Computed values

Cu3Ga3Te4Se2 (space group C2), Co on Cu's site, site 4c at 0.13 0.51 0.38 by r2SCAN+rVV10 with HSE06 band edges (remark: further charges may be stable) -> (+1/0) level relative to the valence band maximum 0.44 eV, (+1/0) level's depth below the conduction band minimum 0.87 eV
tetragonal Zr4V4SiGe3 (space group I4mm, no. 107) by TM -> mean density of states in a window of roughly ±0.4 eV centred on E_F 0.518 states/eV per atom
Ba3TaO6 (space group C2/m) by r2SCAN meta-GGA -> Fermi-level DOS projected onto Ba 5d orbitals (per eV per Ba atom) 0.054, Fermi-level DOS projected onto Ta 5d orbitals (per eV per Ta atom) 0.009, Fermi-level DOS projected onto O 2p orbitals (per eV per O atom) 0.73
HfTiSi2O8 (space group I-4m2), at 600 K by r2SCAN meta-GGA -> cutoff frequency for 50% of the phonon heat transport in 100 nm grains 111 1/cm, cutoff frequency for 90% of the phonon heat transport in 100 nm grains 402 1/cm
Ti5In6 (space group C2/m), Ta substituting for Ti (site 2 of 3), 1 in 15 by rev-vdW-DF2 (remark: doubtful: it includes the strain energy of another functional's geometry) -> substitutional energy 1.2 eV
rhombohedral InGaO2 (space group R32, no. 155), (0001) surface plane by r2SCAN meta-GGA -> E_surf 0.4 J/m^2
trigonal HfRuI6 (space group P-31m, no. 162), +1.5% biaxial strain in the (0001) plane by r2SCAN+D3(BJ) (remark: without LO-TO splitting) -> highest phonon wavenumber at q = 0 (without LO–TO splitting) 198 1/cm
Li2O (space group Fm-3m), (110) surface, 4.9 Å film by rigid-ion Morse (force field) -> E_surf 0.9 J/m^2
Ba3Ir2Sn4 (space group C2/m) by r2SCAN meta-GGA -> Ba 5p electron count per atom (filled states) 6.0, mean energy of the filled barium 5p states measured from the Fermi level -13.92 eV, Ir 5d electron count per atom (filled states) 8.3, mean energy of the filled iridium 5d states measured from the Fermi level -2.39 eV, Sn 5s electron count per atom (filled states) 1.6, mean energy of the filled tin 5s states measured from the Fermi level -7.37 eV
monoclinic Sn4TeS3 (space group Pm, no. 6), electron transport by HSE06 + spin-orbit coupling -> largest ratio of power factor to scattering time at 300 K 9.3 ×10¹⁰ W/(m K² s), largest ratio of power factor to scattering time at 600 K 34 ×10¹⁰ W/(m K² s), largest ratio of power factor to scattering time at 900 K 67 ×10¹⁰ W/(m K² s)
monoclinic Au2AlTe3 (space group Cc, no. 9) by r2SCAN+rVV10 -> V_zz at the Al nucleus -0.70 ×10²¹ V/m², electric field gradient asymmetry η at the aluminum nucleus 0.80, magnitude of C_Q(Al) 2.50 MHz, highest Al NQR frequency 0.682 MHz
tetragonal NbCuAl2 (space group P4/mmm, no. 123) by r2SCAN meta-GGA -> NN Cu–Al separation 2.73 Å, NN Nb–Al separation 2.73 Å
K2HgSiS4 (space group C2) by r2SCAN+rVV10 -> hole effective mass at 5° from the a axis 1.1 m0, effective mass of holes in the b direction 1.4 m0, hole effective mass m_h* at 5° from the (001) normal 3.1 m0
Ta2MoCrN4 (space group P-6m2) by DFT (PBEsol) -> bulk elastic modulus 356 GPa
triclinic Au2Sb3Xe2F19 (space group P-1, no. 2) by r2SCAN+rVV10 shifted to the HSE06 gap -> calculated absorption edge offset above E_g 0.06 eV, energy at which direct absorption first reaches 10 per micrometre 1.45 eV
MgCu4Sn-type YMgNi4 by r2SCAN meta-GGA (remark: without LO-TO splitting) -> highest phonon wavenumber at q = 0 (without LO–TO splitting) 298 1/cm
tetragonal RbLi2CuS2 (space group I4/mmm, no. 139) by MACE-MPA-0 (machine-learned potential) -> V/N 23 A^3/atom
KCuS (space group Pnma), Te substituting for S, 1 in 8 by HSE06 hybrid DFT -> lattice constant a 10.97 Å, lattice parameter b 5.414 Å, c lattice constant 6.339 Å, mean dopant–neighbour distance over the 2 closest atoms 2.447 Å, volume change per atom 3.525 %
orthorhombic Zn3WN4 (space group Pmn21, no. 31), tungsten self-interstitial (W(i)), in equilibrium with the phases into which the crystal would decompose by r2SCAN with HSE06 band edges -> formation energy in the 0 charge state with the Fermi level at the valence band maximum 7.58 eV, formation energy in the -1 charge state with the Fermi level at the valence band maximum 10.37 eV, formation energy in the -2 charge state with the Fermi level at the valence band maximum 13.97 eV
Ti5Ga11 (space group P4mm) by r2SCAN meta-GGA -> average QTAIM atomic volume of Ti 11.4 Å³, average QTAIM atomic volume of Ga 17.2 Å³
monoclinic As2TeSe2 (space group C2/m, no. 12) by r2SCAN+rVV10 -> calculated direct band gap with SOC 0.79 eV
orthorhombic Zr3Ta2Al (space group Cmmm, no. 65) by DFT-LDA (remark: doubtful: it includes the strain energy of another functional's geometry) -> E_form 0.0 eV atom⁻¹
cubic Sc2PdAu (space group Fm-3m, no. 225) by r2SCAN meta-GGA -> bulk elastic modulus 120 GPa
BaCa2Zn (space group I4/mmm) by r2SCAN meta-GGA -> absorption cross section per unit volume of a small sphere in water from 400 to 700 nm 47 μm²/μm³, absorption cross section per unit volume of a small sphere in water from 700 to 1350 nm 6.1 μm²/μm³